First-principles data

AlBaSi5O2N7 (P1)
functional: r2SCAN meta-GGA
elastic constant (C24): 21.3 GPa
elastic constant (C25): 1.0 GPa
elastic constant (C26): -3.3 GPa
elastic constant (C34): 25.7 GPa
elastic constant (C35): -5.9 GPa
elastic constant (C36): -3.9 GPa

K3SiSe3 (C2/m)
functional: r2SCAN+rVV10
elastic constant (C44): 17.5 GPa
elastic constant (C55): 17.3 GPa
elastic constant (C66): 9.0 GPa
elastic constant (C15): 5.3 GPa
elastic constant (C25): -0.2 GPa
elastic constant (C35): 3.8 GPa

C10H11ClO2 (P-1)
functional: r2SCAN+rVV10
elastic constant (C24): 1.6 GPa
elastic constant (C25): -0.4 GPa
elastic constant (C26): 1.1 GPa
elastic constant (C34): -1.7 GPa
elastic constant (C35): 2.1 GPa
elastic constant (C36): 3.6 GPa

HgRb2B9Se9 (P-1)
functional: r2SCAN meta-GGA
elastic constant (C11): 15.0 GPa
elastic constant (C12): 9.2 GPa
elastic constant (C13): 13.9 GPa
elastic constant (C22): 17.6 GPa
elastic constant (C23): 14.2 GPa
elastic constant (C33): 29.4 GPa